First-principles data

Within r2SCAN+U shifted to the HSE06 gap, K2Cr2SnO6 (C2/m) is found to have a refractive index at 589 nm normal to the ab plane of 1.80, a refractive index for 589 nm light polarised parallel to the a-axis of 1.95 and a refractive index at 589 nm for light polarized along b of 1.95.
Li3Tl3CdCl8 (R-3m) was studied in r2SCAN+rVV10 shifted to the HSE06 gap, where its n$_o$(589 nm) equals 1.98 and its index of refraction along c at a wavelength of 589 nm equals 2.06.
Within r2SCAN+U+rVV10 shifted to the HSE06 gap, Fe$_2$CaI$_8$ (C2/m, #12) is found to have a refractive index at 589 nm for light polarized along b of 2.39, a principal refractive index at 589 nm (axis inclined 30° to c) of 2.57 and a refractive index at 589 nm in a direction 33° from the a axis of 2.91.
Within r2SCAN+rVV10 shifted to the HSE06 gap, MgAu2F12 (P-4m2) is found to have a n$_o$(589 nm) of 1.85 and an index of refraction along c at a wavelength of 589 nm of 1.79.
GdCrSeO6 (P-31c) was studied in r2SCAN+U shifted to the HSE06 gap, where its n$_o$(589 nm) equals 2.08 and its index of refraction along c at a wavelength of 589 nm equals 1.98.
Within r2SCAN shifted to the HSE06 gap, CaTi4O9 (P4/n) is found to have a n$_o$(589 nm) of 1.97 and an index of refraction along c at a wavelength of 589 nm of 2.24.
Ba6N3H2Cl (P-3m1) was studied in r2SCAN+rVV10 shifted to the HSE06 gap, where its n$_o$(589 nm) equals 2.59 and its index of refraction along c at a wavelength of 589 nm equals 2.60.
Within r2SCAN+rVV10 shifted to the HSE06 gap, LiClF (P$\bar{1}$, #2) is found to have a refractive index at 589 nm in a direction 30° from the a axis of 1.45, a refractive index n at 26° from [010] (λ = 589 nm) of 1.45 and a principal refractive index at 589 nm (axis inclined 24° to c) of 1.89.